DFT results

NiAl [R$\bar{3}$m]
functional: PBEsol+DMFT
electronic specific-heat coefficient γ: 2.014 mJ/(mol K²)

Pd$_2$Zn [P$\bar{3}$m1]
functional: r2SCAN meta-GGA
formation energy relative to the convex hull: 30 meV atom⁻¹
cohesive energy of the solid: 3.67 eV per atom
density of states at the Fermi energy: 0.25 per eV per atom
unrenormalized Sommerfeld coefficient γ$_0$: 1.80 mJ/(mol K²)
volumetric mass density: 10.72 g/cm^3

amorphous Mo–Y–Zr–Al alloy (51 at.% Mo, 20 at.% Y, 17 at.% Zr and 12 at.% Al)
functional: r2SCAN meta-GGA
remark: a learned potential made the glass
S$_{vib}$ at T = 300 K: 4.26 k_B per atom
phonon zero-point energy: 29.4 meV atom⁻¹

BiNiSe [P2$_1$3]
functional: r2SCAN meta-GGA
lattice vibrational entropy at 50 K: 14.4 J/(mol K)
lattice vibrational entropy at 100 K: 43.5 J/(mol K)
lattice vibrational entropy at 200 K: 87.0 J/(mol K)
lattice vibrational entropy at 298 K: 115.2 J/(mol K)
lattice vibrational entropy at 600 K: 166.5 J/(mol K)
lattice vibrational entropy at 1000 K: 204.3 J/(mol K)

LuY2Fe9 [R-3m]
functional: PBEsol+DMFT
electronic specific-heat coefficient γ: 223.1 mJ/(mol K²)

Au$_3$Pd [P6$_3$/mmc]
functional: PBEsol+DMFT
electronic specific-heat coefficient γ: 2.628 mJ/(mol K²)

Co$_5$Si [Amm2]
functional: PBEsol+DMFT
electronic specific-heat coefficient γ: 57.924 mJ/(mol K²)

VReSe$_4$ [Cm], external pressure of 6 GPa
functional: PBEsol+DMFT
electronic specific-heat coefficient γ: 5.418 mJ/(mol K²)

NiSiP$_2$ [Ima2]
functional: PBEsol+DMFT
electronic specific-heat coefficient γ: 6.176 mJ/(mol K²)

Sc3TaN4 [Cmmm]
functional: r2SCAN meta-GGA
formation energy relative to the convex hull: 35 meV atom⁻¹
cohesive energy of the solid: 6.90 eV per atom
density of states at the Fermi energy: 0.21 per eV per atom
unrenormalized Sommerfeld coefficient γ$_0$: 4.00 mJ/(mol K²)
volumetric mass density: 7.01 g/cm^3
heat of formation with spin-orbit effects included: -1.994 eV per atom

Ag$_2$CdSiTe$_4$ [I$\bar{4}$2m]
functional: r2SCAN+rVV10
heat capacity at constant volume (50 K): 99.2 J/(mol K)
heat capacity at constant volume (100 K): 151.2 J/(mol K)
heat capacity at constant volume (200 K): 182.4 J/(mol K)
heat capacity at constant volume (298 K): 191.2 J/(mol K)
heat capacity at constant volume (600 K): 197.6 J/(mol K)
heat capacity at constant volume (1000 K): 198.4 J/(mol K)

Ru2Al3 [P-3m1]
functional: PBEsol+DMFT
electronic specific-heat coefficient γ: 3.445 mJ/(mol K²)

a-ZrHfNbSrO$_x$ (Zr:Hf:Nb:Sr = 36:26:23:15)
functional: r2SCAN+rVV10
remark: a learned potential made the glass
S$_{vib}$ at T = 300 K: 2.43 k_B per atom
phonon zero-point energy: 67.2 meV atom⁻¹

Cu$_2$HgSiS$_4$ [I$\bar{4}$2m]
functional: r2SCAN meta-GGA
equilibrium volume at 300 K: 19.42 Å^3/atom
density at 300 K: 5.17 g/cm^3
static bulk modulus: 81 GPa
bulk modulus at 0 K: 78 GPa
bulk modulus at 300 K: 77 GPa
isobaric heat capacity at 300 K: 180.0 J/(mol K)
experiment: Cu2HgSiS4 (wurtz-stannite, Pmn21): density 5.218 g/cm³ (300 K, X-ray)

In2Ti3Se6 [P-1]
functional: r2SCAN meta-GGA
formation energy relative to the convex hull: 53 meV atom⁻¹
cohesive energy of the solid: 4.16 eV per atom
density of states at the Fermi energy: 0.21 per eV per atom
unrenormalized Sommerfeld coefficient γ$_0$: 5.4 mJ/(mol K²)
volumetric mass density: 5.26 g/cm^3

Nb$_6$GaSn [Pm$\bar{3}$]
functional: PBEsol+DMFT
electronic specific-heat coefficient γ: 41.120 mJ/(mol K²)

K$_5$AgBi$_2$ [R$\bar{3}$m]
functional: r2SCAN+rVV10
lattice vibrational entropy at 50 K: 98.4 J/(mol K)
lattice vibrational entropy at 100 K: 204.8 J/(mol K)
lattice vibrational entropy at 200 K: 333.6 J/(mol K)
lattice vibrational entropy at 298 K: 411.2 J/(mol K)
lattice vibrational entropy at 600 K: 549.6 J/(mol K)
lattice vibrational entropy at 1000 K: 651.2 J/(mol K)

TiPt5Si [P4/mmm]
functional: r2SCAN, harmonic, at constant volume
constant-volume heat capacity at 298 K (r2SCAN, harmonic approximation): 163.8 J/(mol K)

SrFe$_2$AsN [Cmcm]
functional: r2SCAN meta-GGA
formation energy relative to the convex hull: 37 meV atom⁻¹
cohesive energy of the solid: 4.37 eV per atom
density of states at the Fermi energy: 0.11 per eV per atom
unrenormalized Sommerfeld coefficient γ$_0$: 1.30 mJ/(mol K²)
volumetric mass density: 6.15 g/cm^3

Rb3Ag3P2 [R-3m]
functional: r2SCAN+rVV10
heat capacity at constant volume (50 K): 105.6 J/(mol K)
heat capacity at constant volume (100 K): 152.8 J/(mol K)
heat capacity at constant volume (200 K): 183.2 J/(mol K)
heat capacity at constant volume (298 K): 191.2 J/(mol K)
heat capacity at constant volume (600 K): 197.6 J/(mol K)
heat capacity at constant volume (1000 K): 198.4 J/(mol K)

V$_3$Ga$_2$N [P4$_1$32]
functional: r2SCAN+rVV10, quasi-harmonic to first order, at constant pressure, with the electrons' part, if any
C$_P$ (r²SCAN, T = 300 K): 131.4 J/(mol K)

HfTaCAs [P6$_3$mc]
functional: r2SCAN meta-GGA
formation energy relative to the convex hull: 0.0 meV atom⁻¹
cohesive energy of the solid: 7.13 eV per atom
density of states at the Fermi energy: 0.16 per eV per atom
unrenormalized Sommerfeld coefficient γ$_0$: 1.48 mJ/(mol K²)
volumetric mass density: 12.46 g/cm^3
heat of formation with spin-orbit effects included: -0.926 eV per atom

stannite Cu$_2$ZnGeSe$_4$
functional: r2SCAN meta-GGA
isobaric heat capacity at 300 K: 192.0 J/(mol K)
gravimetric heat capacity (T = 300 K): 0.330 J g⁻¹ K⁻¹

Rb$_2$Po$_5$ [C2/m]
functional: r2SCAN+rVV10
formation energy relative to the convex hull: 1 meV atom⁻¹
cohesive energy of the solid: 2.54 eV per atom
density of states at the Fermi energy: 0.06 per eV per atom
unrenormalized Sommerfeld coefficient γ$_0$: 1.05 mJ/(mol K²)
volumetric mass density: 6.86 g/cm^3
heat of formation with spin-orbit effects included: -0.504 eV per atom

Ba$_3$Pd$_4$In$_7$ [C2/m]
functional: r2SCAN meta-GGA
formation energy relative to the convex hull: 54 meV atom⁻¹
cohesive energy of the solid: 3.43 eV per atom
density of states at the Fermi energy: 0.44 per eV per atom
unrenormalized Sommerfeld coefficient γ$_0$: 14.6 mJ/(mol K²)
volumetric mass density: 7.68 g/cm^3

Fe$_3$Pd$_{12}$Al [P4/mmm]
functional: r2SCAN meta-GGA
formation energy relative to the convex hull: 14 meV atom⁻¹
cohesive energy of the solid: 4.44 eV per atom
density of states at the Fermi energy: 0.49 per eV per atom
unrenormalized Sommerfeld coefficient γ$_0$: 18.4 mJ/(mol K²)
volumetric mass density: 10.6 g/cm^3

NbCrN [P4/nmm], +1% uniaxial strain along [110], other dimensions held
functional: PBEsol+DMFT
electronic specific-heat coefficient γ: 3.204 mJ/(mol K²)

YNi2In3 [Cmcm]
functional: r2SCAN meta-GGA
formation energy relative to the convex hull: 92 meV atom⁻¹
cohesive energy of the solid: 3.78 eV per atom
density of states at the Fermi energy: 0.52 per eV per atom
unrenormalized Sommerfeld coefficient γ$_0$: 7.32 mJ/(mol K²)
volumetric mass density: 7.97 g/cm^3

FeRuPt [I4mm]
functional: PBEsol+DMFT
remark: not the ground state
electronic specific-heat coefficient γ: 18.288 mJ/(mol K²)

Mg$_8$NiSn$_2$ [Immm]
functional: r2SCAN meta-GGA
formation energy relative to the convex hull: 71 meV atom⁻¹
cohesive energy of the solid: 2.36 eV per atom
density of states at the Fermi energy: 0.31 per eV per atom
unrenormalized Sommerfeld coefficient γ$_0$: 8.1 mJ/(mol K²)
volumetric mass density: 3.51 g/cm^3
heat of formation with spin-orbit effects included: -0.105 eV per atom

Sr$_2$Pd$_6$Si [R$\bar{3}$m]
functional: r2SCAN meta-GGA
formation energy relative to the convex hull: 0.0 meV atom⁻¹
cohesive energy of the solid: 4.36 eV per atom
density of states at the Fermi energy: 0.23 per eV per atom
unrenormalized Sommerfeld coefficient γ$_0$: 4.86 mJ/(mol K²)
volumetric mass density: 8.37 g/cm^3

Sr$_3$CaSb$_2$ [Ibam]
functional: r2SCAN+rVV10
formation energy relative to the convex hull: 74 meV atom⁻¹
cohesive energy of the solid: 3.30 eV per atom
density of states at the Fermi energy: 0.10 per eV per atom
unrenormalized Sommerfeld coefficient γ$_0$: 1.38 mJ/(mol K²)
volumetric mass density: 4.29 g/cm^3
heat of formation with spin-orbit effects included: -1.032 eV per atom